compound  symmetry  method  result
La2Ag3In  Fmmm  DFT (r2SCAN)  shortest Ag–Ag distance 2.82 angstrom; closest Ag–In contact distance 2.83 angstrom; closest La–Ag contact distance 3.32 angstrom
triclinic C16H24B2P2  P-1  r2SCAN+rVV10  closest C–H contact distance 1.08 angstrom; closest H–B contact distance 1.21 angstrom; shortest C–C distance 1.39 angstrom; closest C–P contact distance 1.80 angstrom